1. TlAg<sub>2</sub>TcBr<sub>8</sub> (P-1, No. 2): HSE calculated least direct gap 0.66 eV
2. TiSi<sub>2</sub>O<sub>6</sub> (C2/c, No. 15), at 600 K: r²SCAN lattice thermal conductivity within one 100 nm grain (a) 3.5 W/(m K), lattice thermal conductivity within one 100 nm grain (b) 3.6 W/(m K), lattice thermal conductivity within one 100 nm grain (c) 5.8 W/(m K)